DFT results

Task: estimate the PBE+D3 result for Cs3Bi (caesium bismuthide) (space group Fm-3m, #225).
Answer: volume of the unit cell (Z = 4) 850.0 Å³ and volume per atom 53.13 Å³

Task: estimate the r²SCAN result for Ba3CaTb8Pd4O20 (space group Pnc2, #30).
Answer: volume of the unit cell 999.4 Å³, number of formula units Z 2 and volume per atom 13.88 Å³

Task: estimate the MACE-MPA-0 (machine-learned potential) result for Nb3Pt4 (space group I4/mmm, #139).
Answer: volume of the unit cell 235.7 Å³ and number of atoms in the cell 14

Q: What does PBE give for In3Ga4AlP8 (space group Pm, #6)?
A: The volume of the unit cell is 365.4 Å³ and the number of formula units Z is 1.

Task: estimate the r²SCAN result for ordered HgS0.4Se0.4Te0.2 (space group I-4m2, #119).
Answer: volume of the unit cell (20 atoms) 586.4 Å³

Task: estimate the PET-OMAD-S (machine-learned potential) result for CrB-type titanium monoboride.
Answer: volume of the unit cell 83.17 Å³, number of atoms in the cell 8 and volume per atom 10.40 Å³

Task: estimate the r²SCAN result for Sr3SCl4 (space group P6_3mc, #186).
Answer: volume of the unit cell (16 atoms) 484.2 Å³ and volume per atom 30.26 Å³

Q: What does r²SCAN give for AgCuAl2Se4 (space group Pmm2, #25)?
A: The volume of the unit cell is 184.1 Å³ and the number of atoms in the cell is 8.

Q: What does MACE-MPA-0 (machine-learned potential) give for SrZn2Sb2 (space group P-4m2, #115)?
A: The volume of the unit cell is 140.9 Å³ and the number of atoms in the cell is 5.

Q: What does PET-OMat-S (machine-learned potential) give for Ni4CdGe (space group P-6m2, #187)?
A: The volume of the unit cell (6 atoms) is 77.19 Å³ and the volume per atom is 12.86 Å³.

Q: What does PET-MAD-S 1.6 (machine-learned potential) give for TiZn2Ge (space group C2/m, #12)?
A: The volume of the unit cell (Z = 2) is 117.5 Å³.

Task: estimate the MS2 result for YVO4 (space group I41/amd).
Answer: volume of the unit cell (Z = 4) 321.4 Å³